We ran r2SCAN+U on ScCrO3 (scandium chromite) (space group P2_13) and found that its mean spins with what they induce (Cr) is 3 μB.